First-principles data

Calculations on a cubic NiAl(110)/orthorhombic BaTiO3(010) stack with r2SCAN+rVV10 (remark: this method failed a lab check: work of separation) yield a work of separation of 1.30 J m⁻². Calculations on P63/mmc Sr(0001) on P21/m HfSe3(001) with r2SCAN+rVV10 (remark: this method failed a lab check: work of separation) yield a work of separation of 2.05 J m⁻². With r2SCAN+rVV10, we obtain for a tetragonal FePt(100)/perovskite GdGaO3(001) stack (remark: this method failed a lab check: work of separation) a work of separation of 1.67 J m⁻². Calculations on a monoclinic Bi2Se3O10(100)/wolframite InNbO4(110) stack with r2SCAN+rVV10 yield a work of separation of 0.68 J m⁻², a closest atomic contact across the interface of 1.80 Å and an interface dipole potential step ΔV of 1.09 eV. Calculations on an orthorhombic PbZrO3(011)/orthorhombic GeSe(100) stack with r2SCAN+rVV10 yield a work of separation of 0.512 J m⁻², a closest atomic contact across the interface of 1.89 Å and an interface dipole potential step ΔV of -0.690 eV. With r2SCAN+rVV10, we obtain for a tetragonal TlInSe2(211)/rhombohedral RbPrSe2(10-11) stack a work of separation of 0.509 J m⁻², a closest atomic contact across the interface of 2.61 Å and an interface dipole potential step ΔV of 1.01 eV. With r2SCAN+rVV10, we obtain for a hexagonal MoSe2(0001)/orthorhombic CoAsS(010) stack a work of separation of 0.33 J m⁻², a closest atomic contact across the interface of 3.23 Å and an interface dipole potential step ΔV of -0.06 eV. Calculations on Sb(0001) on top of HfGeO4(001) with r2SCAN+rVV10 (remark: this method failed a lab check: a work of adhesion's change between two substrates) yield a work of separation of 0.33 J m⁻², a work of adhesion (capped at twice the metal surface energy) of 0.33 J m⁻² and a Young's contact angle of 84 deg. Calculations on a fcc Ag(111)/orthorhombic As2O5(101) stack with r2SCAN+rVV10 (remark: this method failed a lab check: work of separation) yield a work of separation of 1.04 J m⁻². Calculations on a cubic GaP(110)/cubic CeO2(110) stack with r2SCAN+rVV10 yield a work of separation of 1.46 J m⁻², a closest atomic contact across the interface of 1.91 Å and an interface dipole potential step ΔV of 2.27 eV. With r2SCAN+rVV10, we obtain for I4/mmm Ba3In2O6(001) on Fm-3m LaP(100) a work of separation of 1.68 J m⁻², a closest atomic contact across the interface of 2.37 Å and an interface dipole potential step ΔV of -0.89 eV. With r2SCAN+rVV10, we obtain for a corundum-type Mg4Nb2O9(0001)/hexagonal WSe2(0001) stack a work of separation of 0.430 J m⁻², a closest atomic contact across the interface of 2.85 Å and an interface dipole potential step ΔV of -0.00181 eV.